Calculated properties

compound  symmetry  functional  remark  result
CuPt-ordered Ga2AsP  R3m  r2SCAN + spin-orbit coupling  -  undoped Seebeck coefficient (900 K) -286 μV/K
Sb₂Se₂S  R3̄m  HSE06 + spin-orbit coupling  -  undoped Seebeck coefficient (300 K) -55 μV/K; undoped Seebeck coefficient (600 K) -29 μV/K
TlPrTe2  R-3m  r2SCAN + spin-orbit coupling  The undoped crystal's own electrons and holes change the coefficient by 10 μV/K or more up to 10¹⁸ per cm³ at 900 K, and the second set's often at heavier doping and lower temperature too. Those values hang on the gap, and on giving electrons and holes the same relaxation time. r2SCAN usually makes a gap too narrow. In the DFT code and without spin-orbit coupling, HSE06 gives these bands a gap of 0.95 eV  undoped Seebeck coefficient (600 K) 202 μV/K; undoped Seebeck coefficient (900 K) 122 μV/K
stannite Cu₂ZnSiS₄  -  r2SCAN + spin-orbit coupling  -  undoped Seebeck coefficient (900 K) -622 μV/K
GaAlSbAs  R3m  r2SCAN + spin-orbit coupling  The undoped crystal's own electrons and holes change the coefficient by 10 μV/K or more up to 10¹⁹ per cm³ at 300 K, up to 10¹⁹ at 600 K and up to 10²⁰ at 900 K, and the second set's often at heavier doping and lower temperature too. Those values, of which some even have their sign reversed, hang on the gap, and on giving electrons and holes the same relaxation time. r2SCAN usually makes a gap too narrow. HSE06 gives these bands a gap of 0.04 eV  undoped Seebeck coefficient (a, 300 K) -27 μV/K; undoped Seebeck coefficient (a, 600 K) -32 μV/K; undoped Seebeck coefficient (a, 900 K) -36 μV/K; undoped Seebeck coefficient (c, 300 K) -10 μV/K; undoped Seebeck coefficient (c, 600 K) -46 μV/K; undoped Seebeck coefficient (c, 900 K) -43 μV/K
ScSeS  C2/m  r2SCAN + spin-orbit coupling  The undoped crystal's own electrons and holes change the coefficient by 10 μV/K or more up to 10¹⁹ per cm³ at 600 K and up to 10²⁰ at 900 K, and the second set's often at heavier doping and lower temperature too. Those values hang on the gap, and on giving electrons and holes the same relaxation time. r2SCAN usually makes a gap too narrow. HSE06 gives these bands a gap of 0.89 eV  undoped Seebeck coefficient (300 K) 11 μV/K; undoped Seebeck coefficient (600 K) -2 μV/K; undoped Seebeck coefficient (900 K) 0 μV/K
Ba5ZrN4F2  Amm2  HSE06 + spin-orbit coupling  -  undoped Seebeck coefficient (900 K) -434 μV/K
CaBi₄S₇  Cm  HSE06 + spin-orbit coupling  -  undoped Seebeck coefficient (600 K) -390 μV/K; undoped Seebeck coefficient (900 K) -333 μV/K
CsMo₃Se₃  P6₃/m  r2SCAN + spin-orbit coupling  The undoped crystal's own electrons and holes change the coefficient by 10 μV/K or more up to 10²⁰ per cm³ at 300 K, up to 10²⁰ at 600 K and up to 10²⁰ at 900 K, and the second set's often at heavier doping and lower temperature too. Those values, of which some even have their sign reversed, hang on the gap, and on giving electrons and holes the same relaxation time. r2SCAN usually makes a gap too narrow. HSE06 gives these bands a gap of 0.02 eV  undoped Seebeck coefficient (300 K) -1 μV/K; undoped Seebeck coefficient (600 K) -2 μV/K; undoped Seebeck coefficient (900 K) -7 μV/K
B₂AsP  I4̄2d  HSE06 + spin-orbit coupling  -  undoped Seebeck coefficient (900 K) -92 μV/K
ZrOsSi  Pnma  HSE06 + spin-orbit coupling  -  undoped Seebeck coefficient (c, 300 K) 150 μV/K; undoped Seebeck coefficient (c, 600 K) 91 μV/K; undoped Seebeck coefficient (c, 900 K) 22 μV/K
AgCd2AlTe4  I-42m  r2SCAN + spin-orbit coupling  -  undoped Seebeck coefficient (900 K) -479 μV/K
BiSbTe  Pnma  HSE06 + spin-orbit coupling  -  undoped Seebeck coefficient (300 K) -17 μV/K; undoped Seebeck coefficient (600 K) -20 μV/K; undoped Seebeck coefficient (900 K) -36 μV/K
β-Sr₂GeN₂  -  r2SCAN + spin-orbit coupling  The undoped crystal's own electrons and holes change the coefficient by 10 μV/K or more up to 10²⁰ per cm³ at 300 K, up to 10²⁰ at 600 K and up to 10²⁰ at 900 K, and the second set's often at heavier doping and lower temperature too. Those values, of which some even have their sign reversed, hang on the overlap, and on giving electrons and holes the same relaxation time. r2SCAN can close a real gap. HSE06 gives these bands a gap of 0.01 eV  undoped Seebeck coefficient (a, 300 K) -18 μV/K; undoped Seebeck coefficient (a, 600 K) -25 μV/K; undoped Seebeck coefficient (a, 900 K) -26 μV/K; undoped Seebeck coefficient (b, 300 K) 15 μV/K; undoped Seebeck coefficient (b, 600 K) 44 μV/K; undoped Seebeck coefficient (b, 900 K) 52 μV/K
MgHg₂Te₃  Cc  r2SCAN + spin-orbit coupling  The undoped crystal's own electrons and holes change the coefficient by 10 μV/K or more up to 10¹⁸ per cm³ at 600 K and up to 10¹⁹ at 900 K, and the second set's often at heavier doping and lower temperature too. Those values, of which some even have their sign reversed, hang on the gap, and on giving electrons and holes the same relaxation time. r2SCAN usually makes a gap too narrow. HSE06 gives these bands a gap of 0.77 eV  undoped Seebeck coefficient (third, 300 K) -603 μV/K; undoped Seebeck coefficient (third, 600 K) -289 μV/K; undoped Seebeck coefficient (third, 900 K) -190 μV/K
Pd2As  Cmc21  HSE06 + spin-orbit coupling  -  undoped Seebeck coefficient (c, 300 K) -8 μV/K; undoped Seebeck coefficient (c, 600 K) -8 μV/K; undoped Seebeck coefficient (c, 900 K) -4 μV/K
CuIn2AsTe2  I-4m2  r2SCAN + spin-orbit coupling  The undoped crystal's own electrons and holes change the coefficient by 10 μV/K or more up to 10¹⁹ per cm³ at 300 K, up to 10¹⁹ at 600 K and up to 10²⁰ at 900 K, and the second set's often at heavier doping and lower temperature too. Those values, of which some even have their sign reversed, hang on the gap, and on giving electrons and holes the same relaxation time. r2SCAN usually makes a gap too narrow. HSE06 gives these bands a gap of 0.44 eV  undoped Seebeck coefficient (600 K) -75 μV/K; undoped Seebeck coefficient (900 K) -88 μV/K
CaPt₃O₆  Cmmm  HSE06 + spin-orbit coupling  -  undoped Seebeck coefficient (a, 600 K) -984 μV/K; undoped Seebeck coefficient (a, 900 K) -718 μV/K; undoped Seebeck coefficient (b, 600 K) -1009 μV/K; undoped Seebeck coefficient (b, 900 K) -744 μV/K; undoped Seebeck coefficient (c, 600 K) 833 μV/K; undoped Seebeck coefficient (c, 900 K) 551 μV/K
Hf₂ZrPd₄Sb₄  I4̄2m  HSE06 + spin-orbit coupling  -  undoped Seebeck coefficient (600 K) 28 μV/K; undoped Seebeck coefficient (900 K) 6 μV/K
InMo₃Se₃  P6₃/m  HSE06 + spin-orbit coupling  -  undoped Seebeck coefficient (300 K) 8 μV/K; undoped Seebeck coefficient (600 K) 2 μV/K; undoped Seebeck coefficient (900 K) -1 μV/K
Ba₂Mg₂P₃  C2/m  r2SCAN + spin-orbit coupling  The undoped crystal's own electrons and holes change the coefficient by 10 μV/K or more up to 10¹⁸ per cm³ at 600 K and up to 10¹⁹ at 900 K, and the second set's often at heavier doping and lower temperature too. Those values, of which some even have their sign reversed, hang on the gap, and on giving electrons and holes the same relaxation time. r2SCAN usually makes a gap too narrow. HSE06 gives these bands a gap of 0.94 eV  undoped Seebeck coefficient (third, 300 K) -550 μV/K; undoped Seebeck coefficient (third, 600 K) -409 μV/K; undoped Seebeck coefficient (third, 900 K) -316 μV/K
RbAu₃Se₂  P3̄m1  r2SCAN + spin-orbit coupling  -  undoped Seebeck coefficient (900 K) -95 μV/K
SrCaZnP2  Cmc21  r2SCAN + spin-orbit coupling  The undoped crystal's own electrons and holes change the coefficient by 10 μV/K or more up to 10¹⁸ per cm³ at 600 K and up to 10¹⁹ at 900 K, and the second set's often at heavier doping and lower temperature too. Those values hang on the gap, and on giving electrons and holes the same relaxation time. r2SCAN usually makes a gap too narrow. HSE06 gives these bands a gap of 0.99 eV  undoped Seebeck coefficient (a, 300 K) 426 μV/K; undoped Seebeck coefficient (a, 600 K) 217 μV/K; undoped Seebeck coefficient (a, 900 K) 147 μV/K; undoped Seebeck coefficient (b, 300 K) 757 μV/K; undoped Seebeck coefficient (b, 600 K) 403 μV/K; undoped Seebeck coefficient (b, 900 K) 268 μV/K
BaSr₂As₄  Fdd2  r2SCAN + spin-orbit coupling  The undoped crystal's own electrons and holes change the coefficient by 10 μV/K or more up to 10¹⁸ per cm³ at 600 K and up to 10¹⁹ at 900 K, and the second set's often at heavier doping and lower temperature too. Those values, of which some even have their sign reversed, hang on the gap, and on giving electrons and holes the same relaxation time. r2SCAN usually makes a gap too narrow. HSE06 gives these bands a gap of 1.11 eV  undoped Seebeck coefficient (600 K) -444 μV/K; undoped Seebeck coefficient (900 K) -336 μV/K
NbSe2Cl2  P-1  r2SCAN + spin-orbit coupling  The undoped crystal's own electrons and holes change the coefficient by 10 μV/K or more up to 10¹⁸ per cm³ at 900 K, and the second set's often at heavier doping and lower temperature too. Those values hang on the gap, and on giving electrons and holes the same relaxation time. r2SCAN usually makes a gap too narrow. HSE06 gives these bands a gap of 1.87 eV  undoped Seebeck coefficient (600 K) -322 μV/K; undoped Seebeck coefficient (900 K) -260 μV/K
ThAu₂Si₂  I4/mmm  r2SCAN + spin-orbit coupling  The undoped crystal's own electrons and holes change the coefficient by 10 μV/K or more up to 10²¹ per cm³ at 300 K, up to 10²¹ at 600 K and up to 10²¹ at 900 K, and the second set's often at heavier doping and lower temperature too. Those values, of which some even have their sign reversed, hang on the overlap, and on giving electrons and holes the same relaxation time. r2SCAN can close a real gap  undoped Seebeck coefficient (a, 300 K) 4 μV/K; undoped Seebeck coefficient (a, 600 K) 4 μV/K; undoped Seebeck coefficient (a, 900 K) 4 μV/K; undoped Seebeck coefficient (c, 300 K) 4 μV/K; undoped Seebeck coefficient (c, 600 K) 4 μV/K; undoped Seebeck coefficient (c, 900 K) 0 μV/K
Ag₂MgSnTe₄  I4̄2m  r2SCAN + spin-orbit coupling  The undoped crystal's own electrons and holes change the coefficient by 10 μV/K or more up to 10¹⁹ per cm³ at 600 K and up to 10¹⁹ at 900 K, and the second set's often at heavier doping and lower temperature too. Those values, of which some even have their sign reversed, hang on the gap, and on giving electrons and holes the same relaxation time. r2SCAN usually makes a gap too narrow. HSE06 gives these bands a gap of 0.64 eV  undoped Seebeck coefficient (300 K) -298 μV/K; undoped Seebeck coefficient (600 K) -144 μV/K; undoped Seebeck coefficient (900 K) -69 μV/K
AgAs₂  P2₁/c  HSE06 + spin-orbit coupling  -  undoped Seebeck coefficient (best conducting, 600 K) -210 μV/K; undoped Seebeck coefficient (best conducting, 900 K) -195 μV/K; undoped Seebeck coefficient (second, 600 K) -41 μV/K; undoped Seebeck coefficient (second, 900 K) 24 μV/K; undoped Seebeck coefficient (third, 600 K) -451 μV/K; undoped Seebeck coefficient (third, 900 K) -238 μV/K
AsTeSe  C2/m  HSE06 + spin-orbit coupling  -  undoped Seebeck coefficient (300 K) 174 μV/K; undoped Seebeck coefficient (600 K) 99 μV/K; undoped Seebeck coefficient (900 K) 81 μV/K
Zr2TlC  P63/mmc  r2SCAN + spin-orbit coupling  The undoped crystal's own electrons and holes change the coefficient by 10 μV/K or more up to 10²¹ per cm³ at 300 K, up to 10²¹ at 600 K and up to 10²¹ at 900 K, and the second set's often at heavier doping and lower temperature too. Those values hang on the overlap, and on giving electrons and holes the same relaxation time. r2SCAN can close a real gap. HSE06 gives these bands no gap  undoped Seebeck coefficient (a, 300 K) 10 μV/K; undoped Seebeck coefficient (a, 600 K) 17 μV/K; undoped Seebeck coefficient (a, 900 K) 22 μV/K; undoped Seebeck coefficient (c, 300 K) 13 μV/K; undoped Seebeck coefficient (c, 600 K) -2 μV/K; undoped Seebeck coefficient (c, 900 K) -18 μV/K
BiInTe₃  P2₁/m  HSE06 + spin-orbit coupling  -  undoped Seebeck coefficient (third, 300 K) -142 μV/K; undoped Seebeck coefficient (third, 600 K) -149 μV/K; undoped Seebeck coefficient (third, 900 K) -115 μV/K
Cd₂OS  Cmc2₁  r2SCAN + spin-orbit coupling  The undoped crystal's own electrons and holes change the coefficient by 10 μV/K or more up to 10¹⁸ per cm³ at 600 K and up to 10¹⁹ at 900 K, and the second set's often at heavier doping and lower temperature too. Those values, of which some even have their sign reversed, hang on the gap, and on giving electrons and holes the same relaxation time. r2SCAN usually makes a gap too narrow. HSE06 gives these bands a gap of 1.06 eV  undoped Seebeck coefficient (a, 300 K) -172 μV/K; undoped Seebeck coefficient (a, 600 K) -4 μV/K; undoped Seebeck coefficient (a, 900 K) 47 μV/K; undoped Seebeck coefficient (b, 300 K) -728 μV/K; undoped Seebeck coefficient (b, 600 K) -367 μV/K; undoped Seebeck coefficient (b, 900 K) -261 μV/K